Computed values

With PBEsol, we obtain for In5P2Sb3 (space group I-4m2, #119) a conventional cell volume of 613.8 Å³ and a number of formula units Z of 2.
Calculations on Zr3InC (space group C2/m, #12) with PET-MAD-S 1.6 (machine-learned potential) yield a conventional cell volume of 386.3 Å³ and a number of atoms in the cell of 20.